Calculated properties

According to r2SCAN meta-GGA, Sr4Au5Ge2 (space group P2/m) has an interband contribution to ε2 at 0.5 eV of 42, an interband contribution to ε2 at 0.75 eV of 29, an interband contribution to ε2 at 1 eV of 30, an interband contribution to ε2 at 1.25 eV of 28, an interband contribution to ε2 at 1.5 eV of 25 and an interband contribution to ε2 at 2 eV of 9.8.

At the r2SCAN meta-GGA level, ZrAuZn₂ (space group Cmcm) shows an interband contribution to ε2 at 0.5 eV of 40, an interband contribution to ε2 at 0.75 eV of 33, an interband contribution to ε2 at 1 eV of 35, an interband contribution to ε2 at 1.25 eV of 30, an interband contribution to ε2 at 1.5 eV of 25 and an interband contribution to ε2 at 2 eV of 24.